At the HSE level, AgZnGaS3 (Cm) (+2% biaxial strain in the (001) plane) shows a computed smallest direct gap of 1.884 eV.

At the LDA level, monoclinic C7H8N4Te (#4) shows a computed smallest direct gap of 1.507 eV.